Computed values

AlPdO2 (space group No. 166)
functional: r²SCAN
net magnetic moment: 0.0 μB per atom

RuTiB (space group No. 189)
functional: r²SCAN
net magnetic moment: 0.0 μB per atom

Pt2FeTi (space group No. 123)
functional: r²SCAN
net magnetic moment: 0.5 μB per atom

NbAg3S4 (space group No. 215)
functional: r2SCAN+rVV10
net magnetic moment: 0.0 μB per atom

ordered CuSe0.5S1.5 (space group No. 4)
functional: r2SCAN+rVV10
net magnetic moment: 0.0 μB per atom

AlLiSi2O6 (space group No. 1)
functional: r²SCAN
net magnetic moment: 0.0 μB per atom

TlSb3O4I2 (space group No. 38)
functional: r²SCAN
net magnetic moment: 0.0 μB per atom

YbCsBr3 (space group No. 221)
functional: r2SCAN+rVV10
net magnetic moment: 0.0 μB per atom

Zr3Sc2S7 (space group No. 12)
functional: GGA-PBEsol
net magnetic moment: 0.0 μB per atom

CoLi3O4 (space group No. 2)
functional: r2SCAN+U
net magnetic moment: 0.0 μB per atom

Hf2Os2Ir4B (space group P4/mmm)
functional: r²SCAN
net magnetic moment: 0.0 μB per atom

Sr2VWO6 (space group I4/m)
functional: r2SCAN+U
net magnetic moment: 0.0 μB per atom

TlNbOBr4 (space group C2)
functional: vdW-DF3-opt2
net magnetic moment: 0.0 μB per atom

WTeO6 (space group No. 148)
functional: r²SCAN
net magnetic moment: 0.0 μB per atom

BeBaSiO4 (space group No. 216)
functional: r²SCAN
net magnetic moment: 0.0 μB per atom

Sr2RaTeO6 (space group No. 146)
functional: GGA-PBEsol
net magnetic moment: 0.0 μB per atom

AlBeLuC2 (space group No. 156)
functional: r²SCAN
net magnetic moment: 0.0 μB per atom

V3Ga (space group Fm-3m)
functional: GGA-PBE
net magnetic moment: 0.0 μB per atom